## NiK2F2Br2 (space group #12)
MACE-MPA-0 (machine-learned potential) results
conventional cell volume (14 atoms): 347.7 Å³
volume per atom: 24.84 Å³

## antiperovskite InLa3C
PBE results
conventional cell volume (Z = 1): 144.3 Å³
volume per atom: 28.86 Å³

## Al3CuSc3Ge2 (space group #189)
r2SCAN results
conventional cell volume (Z = 1): 154.4 Å³

## NbVN2 (space group #187)
PBEsol results
conventional cell volume (4 atoms): 38.24 Å³

## CaYAu2Li2 (space group Cm)
HSE06 results
conventional cell volume (Z = 2): 258.3 Å³

## AgPuS2O8 (space group #12)
r²SCAN+U results
conventional cell volume (Z = 2): 344.4 Å³

## TaHf7N4 (space group P3m1)
r2SCAN results
conventional cell volume: 182.0 Å³
number of atoms in the cell: 12
volume per atom: 15.17 Å³

## Al2PbS4 (space group #97)
PBEsol results
conventional cell volume (14 atoms): 313.4 Å³

## Ga3P2As (space group #115)
PBEsol results
conventional cell volume: 251.0 Å³
number of atoms in the cell: 12

## Cs4TeSeS4 (space group #8)
PBEsol results
conventional cell volume (20 atoms): 675.9 Å³
volume per atom: 33.80 Å³

## BiCu2Ca2As (space group #187)
LDA results
conventional cell volume: 125.6 Å³
number of atoms in the cell: 6

## Co4Th7Si9 (space group #174)
r2SCAN results
conventional cell volume: 407.6 Å³
number of atoms in the cell: 20

## ZnLiGe (space group #129)
r²SCAN+rVV10 results
conventional cell volume: 99.24 Å³
number of atoms in the cell: 6

## GaZn2La4 (space group #166)
SG4 results
conventional cell volume (hexagonal axes, 21 atoms): 574.3 Å³

## CdZnSSe (space group P3m1)
Stillinger-Weber (force field) results
conventional cell volume: 94.39 Å³
number of formula units Z: 1
volume per atom: 23.60 Å³

## hcp Ru (space group P63/mmc)
PBEsol results
conventional cell volume (2 atoms): 26.63 Å³